Simulation summary

Crystal & Symmetry & System & Theory & Frequency below which heat is carried (50%) [cm-1] & Frequency below which heat is carried (90%) [cm-1] \\
\hline
CaBi2Te4 & R-3m & at 300 K & r2SCAN+rVV10 & 32 & 70 \\
gadolinium orthoferrite (GdFeO3) & Pnma & temp. 300 K & r2SCAN+U & 62 & 227 \\
CoMnSeO6 & C2/c & at 300 K & r2SCAN+U & 103 & 231 \\
NiAs2O6 & P-31m & at 300 K & r2SCAN+U & 104 & 269 \\
orthorhombic bismuth trifluoride & - & temp. 300 K & r2SCAN meta-GGA & 46 & 199 \\
Ca3Se2S & Immm & at 300 K & r2SCAN+rVV10 & 71 & 139 \\
LiBa2Fe2N3 & C2/c & temp. 600 K & r2SCAN meta-GGA & 49 & 141 \\
CuSc2B4O10 & P21/c & at 300 K & r2SCAN meta-GGA & 84 & 327 \\
Cu2ZnGeSe2S2 & Fmm2 & temp. 300 K & r2SCAN meta-GGA & 35 & 79 \\
copper germanate (CuGeO3) & P21/c & temp. 300 K & r2SCAN meta-GGA & 80 & 212 \\
Al2SiTe & I-42d & temp. 300 K & r2SCAN+rVV10 & 42 & 93 \\
ordered SrSe0.25S0.75 & P4/mmm & temp. 300 K & r2SCAN+rVV10 & 60 & 129 \\
K2Mn(SeO3)2 & R-3m & at 300 K & r2SCAN+U & 70 & 221 \\
Na2PtO3 & Fddd & temp. 600 K & r2SCAN meta-GGA & 65 & 164 \\
SrYAgSe3 & P21/m & temp. 600 K & r2SCAN+rVV10 & 31 & 123 \\
Ba2Ta2TeO10 & Pbca & temp. 300 K & r2SCAN meta-GGA & 43 & 136 \\